Computed values

ZrRhIr2 (space group P4/mmm) by DFT (r2SCAN) → C_abs/V of a small sphere in water (400–700 nm) 10 μm²/μm³, C_abs/V of a small sphere in water (700–1350 nm) 4.0 μm²/μm³
CaYPd5As2 (space group P4/mmm) by DFT (r2SCAN) → C_abs/V of a small sphere in water (400–700 nm) 20 μm²/μm³, C_abs/V of a small sphere in water (700–1350 nm) 4.5 μm²/μm³
GdRh2B2C (space group I4/mmm) by DFT (r2SCAN) → C_abs/V of a small sphere in water (400–700 nm) 15 μm²/μm³, C_abs/V of a small sphere in water (700–1350 nm) 6.5 μm²/μm³
YMgZn (space group P-62m) by DFT (r2SCAN) → C_abs/V of a small sphere in water (400–700 nm) 22 μm²/μm³, C_abs/V of a small sphere in water (700–1350 nm) 4.6 μm²/μm³
Mg5Pt4Ga (space group P4/mmm) by DFT (r2SCAN) → C_abs/V of a small sphere in water (400–700 nm) 18 μm²/μm³, C_abs/V of a small sphere in water (700–1350 nm) 2.5 μm²/μm³
MgAg4Sb2 (space group R-3m) by DFT (r2SCAN) → C_abs/V of a small sphere in water (400–700 nm) 9.9 μm²/μm³, C_abs/V of a small sphere in water (700–1350 nm) 3.1 μm²/μm³
YZrGa4 (space group Immm) by DFT (r2SCAN) → C_abs/V of a small sphere in water (400–700 nm) 12 μm²/μm³, C_abs/V of a small sphere in water (700–1350 nm) 5.0 μm²/μm³
ScCo8 (space group I4/mmm) by DFT (r2SCAN) → C_abs/V of a small sphere in water (400–700 nm) 13 μm²/μm³, C_abs/V of a small sphere in water (700–1350 nm) 3.7 μm²/μm³
Mn5Co3 (space group Cmmm) by DFT (r2SCAN) → C_abs/V of a small sphere in water (400–700 nm) 11 μm²/μm³, C_abs/V of a small sphere in water (700–1350 nm) 3.4 μm²/μm³
Ti4Zn2CN (space group P-3m1) by DFT (r2SCAN) → C_abs/V of a small sphere in water (400–700 nm) 16 μm²/μm³, C_abs/V of a small sphere in water (700–1350 nm) 6.3 μm²/μm³
Y2Mg2Zn15 (space group R-3m) by DFT (r2SCAN) → C_abs/V of a small sphere in water (400–700 nm) 9.1 μm²/μm³, C_abs/V of a small sphere in water (700–1350 nm) 4.0 μm²/μm³
ordered La2AsTe0.5Se0.5 (space group P2/m) by r²SCAN+rVV10 → C_abs/V of a small sphere in water (400–700 nm) 8.3 μm²/μm³, C_abs/V of a small sphere in water (700–1350 nm) 20 μm²/μm³
BaIr2Sb2 (space group P21/m) by DFT (r2SCAN) → C_abs/V of a small sphere in water (400–700 nm) 24 μm²/μm³, C_abs/V of a small sphere in water (700–1350 nm) 6.1 μm²/μm³
CaZn4Ga3 (space group P4/mmm) by DFT (r2SCAN) → C_abs/V of a small sphere in water (400–700 nm) 14 μm²/μm³, C_abs/V of a small sphere in water (700–1350 nm) 5.5 μm²/μm³
YPdPt4Al2 (space group I4/mmm) by DFT (r2SCAN) → C_abs/V of a small sphere in water (400–700 nm) 12 μm²/μm³, C_abs/V of a small sphere in water (700–1350 nm) 4.5 μm²/μm³
La6Si2Te3Se (space group C2/m) by r²SCAN+rVV10 → C_abs/V of a small sphere in water (400–700 nm) 14 μm²/μm³, C_abs/V of a small sphere in water (700–1350 nm) 8.3 μm²/μm³
Zr2BS MAX phase by DFT (r2SCAN) → C_abs/V of a small sphere in water (400–700 nm) 15 μm²/μm³, C_abs/V of a small sphere in water (700–1350 nm) 7.1 μm²/μm³
Ti3TaNi2 (space group P4/mmm) by DFT (r2SCAN) → C_abs/V of a small sphere in water (400–700 nm) 14 μm²/μm³, C_abs/V of a small sphere in water (700–1350 nm) 4.4 μm²/μm³
Pt2AgB (space group Cmcm) by DFT (r2SCAN) → C_abs/V of a small sphere in water (400–700 nm) 16 μm²/μm³, C_abs/V of a small sphere in water (700–1350 nm) 4.6 μm²/μm³
SnBi (space group P4/nmm) by r²SCAN+rVV10 → C_abs/V of a small sphere in water (400–700 nm) 8.5 μm²/μm³, C_abs/V of a small sphere in water (700–1350 nm) 3.4 μm²/μm³
V3Ru3Si2 (space group R3m) by DFT (r2SCAN) → C_abs/V of a small sphere in water (400–700 nm) 6.5 μm²/μm³, C_abs/V of a small sphere in water (700–1350 nm) 2.3 μm²/μm³
Sr3Cu2Zn9 (space group Immm) by DFT (r2SCAN) → C_abs/V of a small sphere in water (400–700 nm) 24 μm²/μm³, C_abs/V of a small sphere in water (700–1350 nm) 4.9 μm²/μm³
Ti2N (space group P-3m1) by DFT (r2SCAN) → C_abs/V of a small sphere in water (400–700 nm) 16 μm²/μm³, C_abs/V of a small sphere in water (700–1350 nm) 5.3 μm²/μm³
CaYCuZn (space group P4mm) by DFT (r2SCAN) → C_abs/V of a small sphere in water (400–700 nm) 28 μm²/μm³, C_abs/V of a small sphere in water (700–1350 nm) 6.3 μm²/μm³
ZrAu2Zn (space group Pmmn) by DFT (r2SCAN) → C_abs/V of a small sphere in water (400–700 nm) 17 μm²/μm³, C_abs/V of a small sphere in water (700–1350 nm) 5.8 μm²/μm³
Sc6ZnBi2 (space group P-62m) by DFT (r2SCAN) → C_abs/V of a small sphere in water (400–700 nm) 16 μm²/μm³, C_abs/V of a small sphere in water (700–1350 nm) 5.2 μm²/μm³
TaWMo (space group I4mm) by DFT (r2SCAN) → C_abs/V of a small sphere in water (400–700 nm) 11 μm²/μm³, C_abs/V of a small sphere in water (700–1350 nm) 4.2 μm²/μm³
Ba6Ag5Ga (space group Immm) by DFT (r2SCAN) → C_abs/V of a small sphere in water (400–700 nm) 24 μm²/μm³, C_abs/V of a small sphere in water (700–1350 nm) 14 μm²/μm³
RhAg3Zn4 (space group P4/mmm) by DFT (r2SCAN) → C_abs/V of a small sphere in water (400–700 nm) 25 μm²/μm³, C_abs/V of a small sphere in water (700–1350 nm) 2.6 μm²/μm³
Sr2ZrPt7Ge3 (space group I-4m2) by DFT (r2SCAN) → C_abs/V of a small sphere in water (400–700 nm) 15 μm²/μm³, C_abs/V of a small sphere in water (700–1350 nm) 4.3 μm²/μm³
BaGa2Sn6 (space group P4/mmm) by DFT (r2SCAN) → C_abs/V of a small sphere in water (400–700 nm) 7.1 μm²/μm³, C_abs/V of a small sphere in water (700–1350 nm) 2.3 μm²/μm³
Sr2Au3Ga5 (space group Ibam) by DFT (r2SCAN) → C_abs/V of a small sphere in water (400–700 nm) 23 μm²/μm³, C_abs/V of a small sphere in water (700–1350 nm) 4.8 μm²/μm³